{"formula": "InNaO2", "sg": "R-3m, no. 166", "xc": "PBEsol", "bulk modulus [GPa]": 100}